DFT results

Task: estimate the HSE06 result for Gd2ScInO (gadolinium scandium indium oxide) (P4/mmm, no. 123) (remark: not the ground state).
Answer: unit cell volume 106.7 Å³ and number of atoms in the cell 5